r²SCAN predicts that Mn₂Al₁₃ (space group P1̄, No. 2) has a unit cell volume (15 atoms) of 233.7 Å³ and a volume per atom of 15.58 Å³.
PBEsol predicts that Cu5S (space group C2/m) has a unit cell volume of 142.3 Å³ and a number of formula units Z of 2.
r²SCAN gives SrCu3InSe4 (space group Ama2) a unit cell volume (Z = 4) of 830.7 Å³.
r2SCAN+rVV10 predicts that C₂₄H₂₈EuLiN₈S₄ (space group C2, No. 5) has a unit cell volume of 1427 Å³, a number of atoms in the cell of 132 and a volume per atom of 10.81 Å³.
PBEsol gives Zn₄S₃O (space group P4̄3m, No. 215) a unit cell volume (8 atoms) of 137.0 Å³ and a volume per atom of 17.13 Å³.
rVV10 predicts that NaAlP₂Se₃S₃ (space group P1, No. 1) has a unit cell volume of 231.8 Å³ and a number of formula units Z of 1.
r²SCAN gives Zn₃Ga₄N₆ (space group Pnnm, No. 58) a unit cell volume (Z = 2) of 324.7 Å³.
optB88-vdW predicts that Ag₃CuAu₂In₂ (space group Pmm2, No. 25) has a unit cell volume of 149.1 Å³ and a number of formula units Z of 1.
PBEsol predicts that ordered Mg₀.₅Cd₀.₂₅Zn₀.₂₅O (space group Cm, No. 8) has a unit cell volume (16 atoms) of 205.4 Å³ and a volume per atom of 12.84 Å³.
PBEsol gives Cd2Zn2SeTe3 (space group P-4m2) a unit cell volume of 235.4 Å³ and a number of formula units Z of 1.
r²SCAN predicts that Ba₂AgAuIn (space group Pmmn, No. 59) has a unit cell volume (Z = 2) of 311.4 Å³ and a volume per atom of 31.14 Å³.
r²SCAN predicts that Zr4HfC2N3 (space group I4/mmm) has a unit cell volume of 247.0 Å³, a number of formula units Z of 2 and a volume per atom of 12.35 Å³.